Simulation summary

With r2SCAN, we obtain for BaZn2Ge2 in I4/mmm a bulk elastic modulus of 59 GPa.
With r2SCAN+rVV10, we obtain for CaAl3NO2F12 in C2/m, monoclinic a bulk elastic modulus of 60 GPa.